Computed values

crystal & symmetry & system & functional & remark & result & measured \\
\hline
TaZr2TiN4 & P4/mmm & - & GGA-PBEsol & - & calculated density 8.915 g/cm3; mean nearest-neighbour distance 2.216 Å; unit cell dimension a 4.431 Å; cell parameter along the c axis 4.433 Å; ⟨d⟩ from the Ta site to its 6 NNs 2.216 Å & - \\
MnBa$_{2}$SiO$_{6}$ & P2$_{1}$/m & - & r2SCAN+U & the magnetic order is undecided & largest atomic magnetic moment 2.62 Bohr magnetons; saturation magnetization 0.24 T; magnetic energy difference ΔE = E$_{other}$ − E$_{FM}$ (lowest-energy other order) 0.0 meV per magnetic atom & - \\
cubic ReO3 & Pm-3m & at 20 GPa & r²SCAN & - & min. optical phonon freq. at Γ (imag. as negative) 361.8 cm-1 & - \\
Lu$_{2}$BaF$_{8}$ & C2/c & - & PBE0 & - & calculated min. direct gap 9.59 eV; calculated density 6.35 g/cm3; ΔE vs. competing phases 65 meV/atom & - \\
AlYLi$_{2}$O$_{4}$ & I$\bar{4}$2m & - & r²SCAN & - & calculated density 3.94 g/cm3; ΔE vs. competing phases 62 meV/atom; cohesive energy per atom 5.79 eV atom⁻¹ & - \\
IrSeBr & P2$_{1}$/m & - & r2SCAN+D4 & - & calculated density 8.47 g/cm3; ΔE vs. competing phases 41 meV/atom & - \\
ordered Ta$_{0.75}$Nb$_{0.25}$C & P4/mmm & - & r²SCAN & - & C33 752.1 GPa; C44 183.8 GPa; Voigt-Reuss-Hill Poisson ratio ν$_{VRH}$ 0.230; polycrystalline P-wave velocity 7.006 km s⁻¹; shear sound speed (polycrystalline) 4.148 km s⁻¹; θ$_{D}$ from elastic constants 612.5 K & - \\
In$_{2}$AuAgSe$_{4}$ & Pc & - & r2SCAN+rVV10 & - & bulk modulus 37 GPa & - \\
WSSe & R3m & nanosheet, 4L & PET-OMat-S+D3(BJ) (machine-learned potential) & - & cleavage energy 0.57 J m-2 & - \\
cubic perovskite ZnKF$_{3}$ & Pm$\bar{3}$m & - & r²SCAN & - & static k value 8.3 & static permittivity = 8.85 \\
In$_{2}$ZnPd$_{3}$Zr$_{2}$ & P$\bar{4}$m2 & - & r²SCAN & - & ΔH$_{f}$ -0.64 eV atom⁻¹ & - \\
VTi$_{2}$CN$_{2}$ & P3m1 & - & DFT-LDA & doubtful: it includes the strain energy of another functional's geometry & ΔH$_{f}$ -1.55 eV atom⁻¹ & - \\